At the SevenNet-0 (machine-learned potential) level, KScCo2O6 (space group P4/mmm) shows a unit cell volume of 108.9 Å³ and a number of formula units Z of 1.
At the GGA-PBE level, Mg3ZnSe4 (space group Cm) shows a unit cell volume of 417.5 Å³, a number of formula units Z of 2 and a volume per atom of 26.10 Å³.